First-principles data

crystal	space group	functional	Θ_CW [K]
CaV₂O₁₀P₂	Fdd2, no. 43	r²SCAN+U	8.3